Cs6Te2BrCl (P-3m1) | r2SCAN+rVV10 | E_form: -1.59 eV atom⁻¹
Cu2BeSiSe4 (I-42m) | DFT-r2SCAN | E_form: -0.48 eV atom⁻¹
Cs3InI4 (R3m), without spin polarization | r2SCAN+rVV10 | density ρ: 4.68 g/cm3 | cohesive energy per atom: 2.79 eV atom⁻¹
SiGe (P3m1), P = 1 GPa | Tersoff (force field) | lowest zone-center optical phonon frequency (negative if imaginary): 78.84 cm⁻¹
cubic InP (F-43m), uniaxial strain ∥ [110]: -1.2% | TPSS | theoretical Eg (direct): 0.569 eV [experiment: unstrained InP (sphalerite, F-43m): band gap 1.35 eV (at Γ)]
HfNbSi2 (R-3m) | DFT-r2SCAN | DOS within ~0.2 eV of EF: 0.541 states/eV per atom | ⟨vF⟩: 4.158 10⁵ m/s | G_VRH: 61.30 GPa | Young's modulus (Voigt–Reuss–Hill average): 160.1 GPa | single-crystal elastic constant C11: 216.8 GPa | single-crystal elastic constant C12: 78.59 GPa
ThVN3 (Ima2) | DFT-r2SCAN | total magnetic moment per atom: 0.00 μB per atom
Mg2Ag2SbAs (P-4m2) | PET-OMAD-S (machine-learned potential) | enthalpy of mixing ΔH_mix from the F-43m end members MgAgSb and MgAgAs: 9.423 meV atom⁻¹
CoRuCl6 (R-3) | r2SCAN+U | density ρ: 3.66 g/cm3 | energy relative to the most stable decomposition products: 78 meV atom⁻¹
BeZnSe2 (R3m), (0001) biaxial strain, ε∥ = +1.5%, ε⊥ = 0 | WC | theoretical VBM–CBM gap: 2.12 eV
Zr5Ti (P-62m) | DFT-r2SCAN | mean atomic volume: 22.4 Å³ per atom
Pd6AuCd (P-6m2) | DFT-r2SCAN | density ρ: 12.51 g/cm3 | energy relative to the most stable decomposition products: 9 meV atom⁻¹ | cohesive energy per atom: 3.81 eV atom⁻¹ | D(EF): 0.80 per eV per atom
Sr2Fe3O6Cl (P2_1) | DFT-r2SCAN (remark: the magnetic order is undecided) | maximum local magnetic moment: 3.47 μ_B | Js: 0.00 T | min(E_non-FM) − EFM: -454 meV per magnetic atom
beta-AgI | r2SCAN, of the electrons alone, at long wavelengths | refraction index: 2.141 | double refraction: 0.013 [experiment: refractive index 2.22 (wurtzite), size of the birefringence 0.01 (iodyrite, single crystal, at 589 nm)]
NaZn4As3 (R3m) | DFT-r2SCAN | total magnetic moment per atom: 0.00 μB per atom
BaSrZn2O2S2 (Amm2), (0 1 0) surface, 5.8 Å thick | DFT-PBEsol | surface ionization potential (IP): 4.81 eV
Ag (Fm-3m), +1.5% biaxial strain in the (001) plane, other dimensions held | DFT-PBEsol | theoretical VBM–CBM gap: 0.00 eV [experiment: unstrained Ag (Fm-3m): band gap 0 eV (a metal, no gap)]
Pr2Ni17 (P6_3/mmc) | DFT-r2SCAN (remark: 4f moments left out) | total magnetic moment per atom: 0.47 μB per atom
FeNiBe6 (Pmmm) | DFT-r2SCAN | total magnetic moment per atom: 0.00 μB per atom
CaAgCu4O8 (I-4) | DFT-r2SCAN (remark: the magnetic order is undecided) | maximum local magnetic moment: 0.38 μ_B | Js: 0.08 T | magnitude of the spin polarisation of the Fermi-level density of states: 100 % | min(E_non-FM) − EFM: 0.0 meV per magnetic atom
BaFe2P2 (I4/mmm), double counting: fixed, kelvin: 600 | PBEsol+DMFT at 600 K with a fixed double counting, paramagnetic | band gap of the paramagnetic state from DMFT: 0.0 eV | effective mass enhancement from dynamical mean-field theory: 1.7 | electronic specific heat coefficient γ per formula unit from dynamical mean-field theory: 12.7 mJ/(mol K²) | largest long-time local moment (z component, paramagnetic DMFT): 0.6 μ_B | largest equal-time local moment ⟨m_z²⟩^(1/2) from dynamical mean-field theory (DMFT): 1.91 μ_B
TiNiBe4 (Cmmm) | DFT-r2SCAN | density ρ: 4.02 g/cm3 | cohesive energy per atom: 4.37 eV atom⁻¹ | D(EF): 0.51 per eV per atom
CsH (I4_1md) | DFT-r2SCAN | total magnetic moment per atom: 0.00 μB per atom
Nb2Ni3Ga (P6_3/mmc) | DFT-r2SCAN | density ρ: 8.96 g/cm3 | cohesive energy per atom: 5.28 eV atom⁻¹ | D(EF): 0.90 per eV per atom